First-principles data

Compound & Symmetry & System & experiment & Method & Remark & Result \\
\hline
WZ AlAs & - & - & AlAs (F-43m): band gap = 2.16 eV (298 K) & PBE0@PBE & - & calculated bandgap 3.0 eV \\
Cu2HfTeSe2 & C2/m & - & - & DFT-r2SCAN & - & bulk-to-shear modulus ratio 1.92; longitudinal acoustic velocity 3.25 km s⁻¹; transverse speed of sound 1.80 km s⁻¹; average acoustic velocity 2.01 km s⁻¹; T_Debye 210 K; lower limit of lattice thermal conductivity 0.47 W/mK \\
Mn-Ir-Pt-Al compound MnIrPtAl & I-4m2 & - & - & DFT-r2SCAN & - & small-sphere absorption in water over the 400–700 nm range 11 μm²/μm³; small-sphere absorption in water over the 700–1350 nm range 3.7 μm²/μm³ \\
La8Te4SeS3 & R-3m & - & - & r2SCAN+rVV10 & - & dNN(La–S) 2.93 Å; dNN(La–Se) 3.00 Å; dNN(La–Te) 3.21 Å \\
iron palladium phosphide (Fe2PdP) & Cmcm & - & - & DFT-r2SCAN & - & largest magnetic moment from the spin density integrated over an atomic sphere 2.58 μ_B; min E(other magnetic orders) − min E(altermagnetic orders) -23 meV per magnetic atom \\
magnesium lithium tin telluride (MgLi2SnTe4) & I-4 & under 3 GPa & - & DD-r2SCANH & - & calculated bandgap 2.3 eV \\
Ba2CaTe3 & P-3m1 & I on Te's site, site 2d at 1/3 2/3 0.86 & - & DFT-HSE06 & - & ε(0/+) − Ev 2.14 eV; Ec − ε(0/+) 0.04 eV \\
V2SnSb & Pmmm & 1 + 1 superlattice & - & SevenNet-l3i5 (machine-learned potential) & - & modulus of rigidity (Hill average) 46.63 GPa; VRH-averaged elastic modulus E 123.7 GPa; νH 0.326; longitudinal sound velocity vl (polycrystalline) 4.998 km s⁻¹; isotropic aggregate VS 2.539 km s⁻¹; θD from the mean sound velocity 313.9 K \\
gadolinium molybdenum oxide (Gd2MoO6) & I-42m & - & - & DFT-HSE06 & - & magnetization M 1.6 μB/atom \\
PtTe2Cl6 & P-1 & - & - & r2SCAN+rVV10 & - & volume 28 Å3/atom \\
Ho2ZnS4 & Pnma & - & - & DFT-r2SCAN & - & mean net atomic charge of Ho from Bader analysis 2.01 e; mean net atomic charge of Zn from Bader analysis 0.95 e; mean net atomic charge of S from Bader analysis -1.24 e \\
Cu2Y3B2N3 & I4/mmm & - & - & DFT-r2SCAN & - & average interband ε₂ between 800 and 2500 nm 6.6 \\
strontium lead selenide (Sr3PbSe4) & P4/mmm & - & - & DFT-r2SCAN & - & average electron effective mass 0.20 mₑ \\
LaZn4Ga2 & Cmmm & at 5 GPa & - & PET-OMat-S (machine-learned potential) & - & bulk modulus B 93 GPa \\
wurtzite BeO & P6_3mc & - & static permittivity = 6.4 (298 K, at 10 GHz) & DFT-r2SCAN & - & static relative permittivity 7 \\
orthorhombic PtGe(001) deposited on tetragonal Cu2ZnSiTe4(001) & - & - & - & r2SCAN+rVV10 with HSE06 band edges & this method failed a lab check: a barrier's change between two metals on one substrate & electron injection barrier 0.266 eV; hole injection barrier 0.612 eV \\
C21H21ClO3Sn & R3 & - & - & r2SCAN+rVV10 & - & electron effective mass mn* (density of states) 1.4 mₑ; effective density of states for electrons at T = 300 K 4e+19 cm⁻³; energy of the next conduction band above the lowest one 0.45 eV; effective mass (holes) 29 mₑ; valence band DOS mass 16 mₑ; effective density of states in the valence band at 300 K 1.7e+21 cm⁻³ \\
Ca2RuZnO6 & I4/m & - & - & DFT-HSE06 & without LO-TO splitting & ω_max(Γ) 789 cm⁻¹ \\
manganese tin oxide (Mn5SnO12) & C2/m & - & - & r2SCAN+U+rVV10 & - & Bader volume averaged over Mn sites 7.0 Å³; Bader volume averaged over Sn sites 9.8 Å³; Bader volume averaged over O sites 12.5 Å³ \\
SnZnCu2Te2Se2 & C2 & - & - & r2SCAN+rVV10 & - & phonon contribution to the Helmholtz free energy (T = 50 K) 24 meV per atom; phonon contribution to the Helmholtz free energy (T = 100 K) 18 meV per atom; phonon contribution to the Helmholtz free energy (T = 200 K) -7 meV per atom; phonon contribution to the Helmholtz free energy (T = 298 K) -43 meV per atom; phonon contribution to the Helmholtz free energy (T = 600 K) -198 meV per atom; phonon contribution to the Helmholtz free energy (T = 1000 K) -463 meV per atom \\
HfGeS3 & Pnma & - & - & r2SCAN and r2SCAN+rVV10 & - & static relative permittivity 16 \\
Sn4Te3Se & Cmmm & - & - & r2SCAN+rVV10 & - & 5s-projected electron count per Sn site in the occupied bands 1.9; occupied Sn 5s band center relative to the Fermi level -6.66 eV; 5p-projected electron count per Sn site in the occupied bands 1.9; 5s-projected electron count per Te site in the occupied bands 1.8; occupied Te 5s band center relative to the Fermi level -11.88 eV; 5p-projected electron count per Te site in the occupied bands 4.3 \\
AgCo5Se8 & Cm & - & - & DFT-r2SCAN & - & Ag-4d N(EF) per eV per Ag atom 0.030; Co-3d N(EF) per eV per Co atom 0.29; Se-4p N(EF) per eV per Se atom 0.19 \\
rhodium zinc telluride (Rh2ZnTe) & P4/nmm & (001) slab, slab: large & - & DFT-r2SCAN & - & H adsorption energy (r2SCAN) -0.29 eV; r²SCAN adsorption energy of OOH 4.86 eV; difference in adsorption energy (H minus OOH) at the r2SCAN level -5.15 eV \\